First-principles data

Boltzmann equation in r2SCAN+U predicts that iron pyroborate (P-1) has an off-diagonal share of the phonon thermal conductivity at 300 K in an r2SCAN+U BTE calculation of 13.11 % and a r2SCAN+U BTE mode-averaged phonon linewidth normalized by frequency at 300 K of 3.34 %. Boltzmann equation in r2SCAN+U predicts that CrLiNiO8P2 (Pc) has an off-diagonal share of the phonon thermal conductivity at 300 K in an r2SCAN+U BTE calculation of 4.97 % and a r2SCAN+U BTE mode-averaged phonon linewidth normalized by frequency at 300 K of 1.79 %.